Calculated properties

r²SCAN+rVV10 run on iridium(111) contact to zirconium diselenide monolayer (remark: the sheet didn't stay whole) finished: rigid work of separation = 1.80 J m⁻², interlayer spacing at the contact = 2.38 Å, WF of the contact = 5.57 eV, vacuum level shift on adding the 2D layer = -0.593 eV
r²SCAN+rVV10 run on palladium(110) contact to zirconium triselenide monolayer (remark: the sheet didn't stay whole) finished: rigid work of separation = 2.31 J m⁻², interlayer spacing at the contact = 1.63 Å, WF of the contact = 4.89 eV, vacuum level shift on adding the 2D layer = 0.0331 eV
r²SCAN+rVV10 run on monolayer GeS on RuO2(110) (remark: the sheet didn't stay whole) finished: rigid work of separation = 1.83 J m⁻², interlayer spacing at the contact = 1.61 Å, WF of the contact = 5.48 eV, vacuum level shift on adding the 2D layer = -0.766 eV
r²SCAN+rVV10 run on lead(111) contact to WSSe monolayer (S side down) finished: rigid work of separation = 0.410 J m⁻², interlayer spacing at the contact = 3.296 Å, WF of the contact = 3.862 eV, vacuum level shift on adding the 2D layer = -0.182 eV